DFT results

GaV2O4 (I41/amd) by r²SCAN+U => decomposition energy (negative if stable) -58 meV per atom, DOS at the Fermi level 0.13 per eV per atom
ε-TiH2 (I4/mmm), at 3 GPa by DFT-LDA => density of states within about 0.2 eV of the Fermi energy 0.331 states/eV per atom
In2AlGaSe6 (P1) by MACE-MPA-0 (machine-learned potential) => compression modulus 23 GPa
ordered Sn0.5Ge0.5 (P3m1, no. 156), (11-20) slab, H-capped slab of thickness 4.3 Å by DFT (r2SCAN) => surface ionization potential 5.08 eV
K4MgCr3O12 (P-3) by DFT (r2SCAN) => theoretical minimum vertical gap between the valence and conduction bands 3.21 eV
Pb2DyNbO6 (R3) by hybrid DFT (HSE06) (remark: 4f levels left out) => theoretical minimum vertical gap between the valence and conduction bands 4.05 eV
NaZn(CO3)(OH) (Pc) by DD-r²SCANH with spin-orbit coupling => theoretical E_g 8.17 eV
ordered CdS0.5Se0.375Te0.125 (P3m1, no. 156) by Stillinger-Weber (force field) (remark: without LO-TO splitting) => maximum zone-center phonon frequency (no LO-TO splitting) 368 cm^-1
In4As3Sb (ε = −1%) by HSE with spin-orbit coupling, exact exchange interpolated by composition => energy of the lowest X or L valley above the Γ valley 0.944 eV
MgZnSe2 (R3m) by LAK => m_h* (harmonic average over directions) 0.419 m₀
Ni3U3Sb4 (I-43d, no. 220) by r²SCAN+rVV10 => energy release (−ΔE) for reaction with water ice 1.86 eV per molecule
NiK3F6 (C2/m, no. 12) by r²SCAN+U => theoretical density 2.90 g/cm3, decomposition energy (negative if stable) 15 meV per atom